Calculations on Fe3NiS6 [R-3] with PET-OMat-S (machine-learned potential) yield a unit cell volume (hexagonal axes, Z = 3) of 452.2 Å³ and a volume per atom of 15.07 Å³.
Calculations on the scandium ruthenium telluride Sc2RuTe2 [I-42d, No. 122] with r²SCAN yield a unit cell volume of 467.0 Å³ and a number of atoms in the cell of 20.
With PBE, we obtain for CdHgTe2 [P3m1] a unit-cell volume of 146.7 Å³, a number of atoms in the cell of 4 and a volume per atom of 36.67 Å³.
Calculations on the potassium lithium indium arsenide K2LiInAs2 [Cmce, No. 64] with r²SCAN yield a unit-cell volume of 1286 Å³, a number of atoms in the cell of 48 and a volume per atom of 26.80 Å³.